Simulation summary

[r²SCAN] BePt2 (Fm-3m, No. 225): conventional cell volume (Z = 4) = 163.7 Å³
[GGA-PBEsol] RuPd2ZrSi4 (Pm, No. 6): conventional cell volume = 120.4 Å³, number of formula units Z = 1